crystal  symmetry  functional  result
scandium telluride ScTe  Fm-3m, No. 225  r2SCAN+rVV10  conventional cell volume (8 atoms) 201.2 Å³; volume per atom 25.15 Å³
Sc2RhZn intermetallic  P4/mmm, No. 123  AM05  unit-cell volume 68.44 Å³; number of atoms in the cell 4
Ba5Sc2Nb14O23F2  I4/mmm, No. 139  r²SCAN  unit cell volume (92 atoms) 1263 Å³
Cs2AgBi intermetallic  Cmcm, No. 63  r²SCAN  unit-cell volume 712.3 Å³; number of atoms in the cell 16
α-NaVO3  -  r²SCAN  volume of the conventional unit cell (Z = 8) 553.6 Å³
vanadium molybdenum nitride VMo2N3  P63/mmc, No. 194  GGA-PBE  volume of the conventional unit cell (Z = 2) 116.2 Å³
Cs4CuBr3  Cmmm  PET-MAD-S 1.6 (machine-learned potential)  cell volume V 782.5 Å³; number of atoms in the cell 16
rhodium germanide RhGe  Pnma, No. 62  AM05  conventional cell volume 118.1 Å³; number of atoms in the cell 8; volume per atom 14.76 Å³
titanium molybdenum nitride TiMoN2  P-6, No. 174  GGA-PBE  cell volume 127.1 Å³; number of formula units Z 3
Ga2NSb  P3m1, No. 156  PET-OMAD-S (machine-learned potential)  volume of the unit cell 214.0 Å³; number of atoms in the cell 12; volume per atom 17.84 Å³
Ba6Mn2N6O  R-3, No. 148  PET-OMat-S (machine-learned potential)  cell volume V (hexagonal axes, Z = 3) 972.6 Å³; volume per atom 21.61 Å³
InH2F5  P21/m, No. 11  HSE06+D3  unit cell volume (Z = 4) 413.4 Å³
La4Se3O  Pm-3m, No. 221  LDA  volume of the conventional unit cell (8 atoms) 196.9 Å³
potassium magnesium hydride K4Mg3H10  I4/mmm, No. 139  r²SCAN  cell volume (34 atoms) 471.6 Å³
Ge3SSe5  P31m, No. 157  rev-vdW-DF2  unit cell volume (Z = 1) 201.3 Å³
calcium ruthenium arsenide CaRu2As2  I4/mmm, No. 139  r2SCAN+rVV10  unit-cell volume (10 atoms) 178.6 Å³